Computed values

vdW-DF-C09 gives ZrRhGa [P-62m] a unit-cell volume of 150.1 Å³ and a number of formula units Z of 3.
rVV10 predicts that Sb2Se2Te [C2/m] has a unit-cell volume of 300.9 Å³ and a number of formula units Z of 2.
DFT-r2SCAN gives Li8GeO6 [R-3] a unit-cell volume (hexagonal axes, 45 atoms) of 357.8 Å³.
HSE12 gives Co3Zn [P-6m2] a unit-cell volume of 49.62 Å³ and a number of formula units Z of 1.
DFT-r2SCAN gives YNbON2 [Pmc2_1] a unit-cell volume of 130.4 Å³, a number of atoms in the cell of 10 and a volume per atom of 13.04 Å³.
DFT-HSE06 gives BSiPN4 [R3] a unit-cell volume (hexagonal axes, 21 atoms) of 244.3 Å³.
DFT-r2SCAN gives NaSrCu [P-3m1] a unit-cell volume of 212.6 Å³, a number of atoms in the cell of 6 and a volume per atom of 35.43 Å³.
DFT-PBEsol gives Ag3TiF7 [Cm] a unit-cell volume of 315.4 Å³ and a number of formula units Z of 2.
DFT-r2SCAN gives HfMoB2C [P-6m2] a unit-cell volume of 100.7 Å³, a number of atoms in the cell of 10 and a volume per atom of 10.07 Å³.
DFT-r2SCAN predicts that Na3Cu3OTe2 [P31m] has a unit-cell volume (Z = 1) of 183.8 Å³.
r2SCAN+D3(BJ) gives C6H6S6 [P21/c] a unit-cell volume of 477.3 Å³ and a number of atoms in the cell of 36.
DFT-r2SCAN gives Nd10SiO4(AsO4)9 [I-4] a unit-cell volume of 1522 Å³, a number of formula units Z of 2 and a volume per atom of 12.68 Å³.
DFT-PBEsol predicts that Nb7Ni6 mu phase has a unit-cell volume (hexagonal axes) of 546.4 Å³ and a number of atoms in the cell of 39.
DFT-PBEsol predicts that SiGeC2 [P-4m2] has a unit-cell volume of 88.73 Å³ and a number of formula units Z of 2.
r2SCAN+rVV10 predicts that Cs4YbSn3Se9 [R3] has a unit-cell volume (hexagonal axes, 51 atoms) of 1710 Å³.
DFT-PBE predicts that BaPd2 [P6/mmm] has a unit-cell volume (3 atoms) of 79.71 Å³ and a volume per atom of 26.57 Å³.
DFT-r2SCAN gives NbWFe4 [P6_3mc] a unit-cell volume of 160.3 Å³, a number of atoms in the cell of 12 and a volume per atom of 13.36 Å³.
DFT-r2SCAN gives PaSO [F-43m] a unit-cell volume of 219.0 Å³ and a number of formula units Z of 4.
DFT-r2SCAN gives Pt3B2 [R-3c] a unit-cell volume (hexagonal axes, Z = 6) of 367.8 Å³.
rev-vdW-DF2 predicts that Ta2TiCN2 [Amm2] has a unit-cell volume of 136.6 Å³, a number of atoms in the cell of 12 and a volume per atom of 11.38 Å³.
DFT-PBE predicts that tetragonal rutile SnO2 has a unit-cell volume of 75.70 Å³ and a number of formula units Z of 2.
DFT-r2SCAN gives Hf2Pt2GaBi [I-42d] a unit-cell volume (24 atoms) of 504.9 Å³.
DFT-r2SCAN gives Li2InBS4 [Fmm2] a unit-cell volume (32 atoms) of 587.8 Å³.
r2SCAN+U predicts that KNaCr2O4 [R-3m] has a unit-cell volume (hexagonal axes) of 265.7 Å³ and a number of formula units Z of 3.